Ge₂SSe in R3̄m, no. 166 / r2SCAN / unit cell volume (hexagonal axes): 249.9 Å³ / number of formula units Z: 3 / volume per atom: 20.83 Å³